According to r²SCAN, Ti₃Cu₂Ga₄ in C2/m has an elastic constant (C46) of 2.3 GPa.